First-principles data

crystal  space group  system  theory  CO adsorption energy (HSE06) [eV]
Sm2YAu3Sb4  Cc  (010) surface  the study of adsorption in HSE06 (starting from r²SCAN's structures)  -0.60